* Mn<sub>8</sub>MoSc<sub>3</sub> in #1: DFT (r2SCAN) resistivity times mean free path along worst axis 54.8 ×10⁻¹⁶ Ω m²
* LuN in #225: DFT (r2SCAN) formation energy -2.04 eV/atom [expt.: formation enthalpy -72.2 kcal/mol, or -1.57 eV/atom (NaCl type)]
* Ir<sub>8</sub>La<sub>4</sub>P<sub>7</sub> in #11, 193Ir Mössbauer spectroscopy: DFT (r2SCAN) mean isomer shift against Ir metal -0.32 mm/s
* Pt<sub>2</sub>S<sub>2</sub>SeTe in #156, Cl dopant on a Te site (site 2 of 2), on 1 of 6 sublattice sites: HSE06+D3(BJ) substitution energy 0.46 eV
* GeS<sub>2</sub>Sn in #6: hybrid DFT (HSE06) calculated least direct gap 1.16 eV, calculated band gap with spin-orbit coupling 0.43 eV, calculated least direct gap with spin-orbit coupling 1.13 eV
* BaSi2B2O8 in Pnma, at 600 K: DFT (r2SCAN) frequency below which heat is carried (50%) 59 cm-1, frequency below which heat is carried (90%) 463 cm-1
* Er<sub>4</sub>Ge<sub>4</sub>Na in #62: DFT (r2SCAN) (remark: 4f moments left out) magnetic moment 0.00 μB/atom
* Li<sub>4</sub>O<sub>5</sub>Se in #15: DFT (r2SCAN) volume 9.6 Å³/atom